First-principles data

## ZnTe (P6422), Au substituting for Zn, 1 in 12
PBEsol+D3(BJ) results
calculated occupied-unoccupied gap: 0.000 eV

## Pb4Sn3S7 (Imm2)
r2SCAN+rVV10 results
calculated occupied-unoccupied gap: 0.020 eV

## Zn2Sn2NAs3 (C2), zinc-site indium, 1 in 8
HSE06 hybrid DFT results
calculated occupied-unoccupied gap: 0.000 eV

## BaCo3NiO8 (R-3m), nickel-site iridium, 1 in 4
HSE06 hybrid DFT results
remark: doubtful
calculated occupied-unoccupied gap: 0.814 eV

## LiAlMo2O8 (P-1), V substituting for Mo (site 1 of 2), 1 in 8
r2SCAN0 results
calculated occupied-unoccupied gap: 3.807 eV
total magnetization of the cell: 1 μB
largest local magnetic moment (spin contribution): 0.814 μB